First-principles data

MoNbRu4Co2 (Pmm2); DFT (r2SCAN); unit cell volume (8 atoms) 107.4 Å³
TlSr4O5 (I4/m); DFT (r2SCAN); unit cell volume 340.8 Å³; number of formula units Z 2; volume per atom 17.04 Å³
HfZr3O8 (C222); MACE-MPA-0 (machine-learned potential); unit cell volume 355.6 Å³; number of formula units Z 2
Ni4InSn2Sb (Pmm2); hybrid DFT (HSE06); unit cell volume 128.8 Å³; number of atoms in the cell 8; volume per atom 16.10 Å³
Rb2K2OBr2 (I4/mmm); DFT (r2SCAN); unit cell volume (Z = 2) 464.3 Å³
Ta2MoH2 (I4/mmm); DFT (r2SCAN); unit cell volume 114.2 Å³; number of atoms in the cell 10
Mg2ZnO3 (Cmc21); MACE-MPA-0 (machine-learned potential); unit cell volume 292.7 Å³; number of atoms in the cell 24
NaInBr4 (I-4); PET-OMat-S+D3(BJ) (machine-learned potential); unit cell volume (Z = 2) 439.6 Å³
CaPbSb2Br4 (P21/m); r2SCAN+rVV10; unit cell volume (Z = 2) 547.8 Å³
Li2SnF6 (P-31m); DFT (r2SCAN); unit cell volume (Z = 1) 95.66 Å³
c-BP; SevenNet-0 (machine-learned potential); unit cell volume (Z = 4) 93.09 Å³
Al2BiSbO8 (Immm); hybrid DFT (HSE06); unit cell volume (Z = 2) 254.3 Å³